Computed values

Ti4MnCu3 [P4/mmm] by r2SCAN+rVV10 → net magnetic moment 2.66 μB per formula unit
Sc₂Co₁₂P₇ [P6̄] by r2SCAN+rVV10 → net moment per formula unit 6.07 μB
Co₃GeAl₂ [P4/mmm] by r2SCAN (remark: another spin order may be lower) → magnetic moment 1.62 μB per formula unit
germyl chloride [Cmc2₁] by rev-vdW-DF2 → net magnetisation per formula unit 0.00 μB
WVS₂Se₂ [P6̄m2] by LDA (remark: doubtful: the smearing may have much effect on the result) → total spin moment 0.00 μB per formula unit
hexagonal yttrium oxysulphide [P3̄m1] by optB86b-vdW → M_tot 0.00 μB per formula unit
MnCoPtPd [Pmmm] by PBE (remark: another spin order may be lower) → net magnetisation per formula unit 5.56 μB
Li₃Mg₄Ga [R3̄m] by r2SCAN+rVV10 → net moment per formula unit 0.00 μB